- SrCu2Sn2 [C2/m], ε_[001] = +2%, uniaxial: r2SCAN longest distance from Sr to its first shell of neighbours 3.844 Å, mean transverse strain -0.526 %